Computed values

Al2Ir2CoTi2Li (P-4m2)
functional: DFT (r2SCAN)
max. NQR freq. (Al): 0.187 MHz